First-principles data

[PET-OMAD-S (machine-learned potential)] AgNb2B6 (P6/mmm): frequency of the lowest Γ-point optical mode (negative values denote imaginary frequencies) = 25.55 cm^-1
[DFT (r2SCAN)] MgLa2HfO6 (R-3): frequency of the lowest Γ-point optical mode (negative values denote imaginary frequencies) = -42.82 cm^-1